{"formula": "AgCdSbS4", "sg": "P1", "xc": "EV93", "effective mass of electrons [m_e]": 0.58}
{"formula": "orthorhombic Ba2InTiS5", "sg": "Cmc2_1, orthorhombic", "xc": "r2SCAN+rVV10", "effective mass of electrons [m_e]": 27.00}
{"formula": "monoclinic AgPuS2", "sg": "P2_1/m, monoclinic", "xc": "DFT-r2SCAN", "effective mass of electrons [m_e]": 8.30}
{"formula": "rhombohedral Sr3Ca3GeS8", "sg": "R-3m, rhombohedral", "xc": "rev-vdW-DF2", "effective mass of electrons [m_e]": 0.27}
{"formula": "hexagonal MgSc2GeO6", "sg": "P-6m2, hexagonal", "xc": "DFT-r2SCAN", "effective mass of electrons [m_e]": 0.71}
{"formula": "Mg2CoCl6", "sg": "P-31m", "xc": "r2SCAN+U+rVV10", "effective mass of electrons [m_e]": 27.00}
{"formula": "rhombohedral Zn3Al2S5Se", "sg": "R3, rhombohedral", "case": "+2% biaxial strain in the (0001) plane", "xc": "DFT-PBEsol", "effective mass of electrons [m_e]": 0.21}
{"formula": "trigonal Pb5CdSeTe5", "sg": "P3m1, trigonal", "case": "-0.8% biaxial strain in the (0001) plane", "xc": "DFT-PBEsol", "effective mass of electrons [m_e]": 0.16}
{"formula": "orthorhombic LaZn3P3", "sg": "Pnma, orthorhombic", "xc": "DFT-r2SCAN", "effective mass of electrons [m_e]": 0.35}
{"formula": "TiGeSe4O12", "sg": "P-1", "xc": "LAK", "remark": "doubtful", "effective mass of electrons [m_e]": 3.38}
{"formula": "orthorhombic MnZnF4", "sg": "Pnc2, orthorhombic", "xc": "DFT-PBEsol", "remark": "not the ground state", "effective mass of electrons [m_e]": 0.46}
{"formula": "CaO2", "sg": "Immm", "xc": "DFT-r2SCAN", "effective mass of electrons [m_e]": 0.68}
{"formula": "triclinic La4Sc3InO12", "sg": "P-1, triclinic", "xc": "DFT-r2SCAN", "effective mass of electrons [m_e]": 1.97}
{"formula": "orthorhombic SnPbSb2O4Cl2", "sg": "Amm2, orthorhombic", "xc": "LAK", "effective mass of electrons [m_e]": 0.41}
{"formula": "triclinic C12H11BrN2O2", "sg": "P-1, triclinic", "xc": "r2SCAN+rVV10", "effective mass of electrons [m_e]": 3.40}
{"formula": "trigonal SrZrP2O8", "sg": "P-3m1, trigonal", "xc": "LAK", "effective mass of electrons [m_e]": 0.87}